According to SevenNet-l3i5 (machine-learned potential), NbP6O12 (R-3) (remark: without LO-TO splitting) has a maximum zone-center phonon frequency (no LO-TO splitting) of 887 cm^-1. According to DFT-r2SCAN, IrV8 (I4/mmm, tetragonal) (remark: without LO-TO splitting) has a maximum zone-center phonon frequency (no LO-TO splitting) of 345 cm^-1. According to DFT-PBEsol, La2MgSr (Pmm2, orthorhombic) (remark: without LO-TO splitting) has a maximum zone-center phonon frequency (no LO-TO splitting) of 175 cm^-1. According to PET-OMat-S (machine-learned potential), Ti2Ru3Al (P4/mmm) (remark: without LO-TO splitting) has a maximum zone-center phonon frequency (no LO-TO splitting) of 354 cm^-1.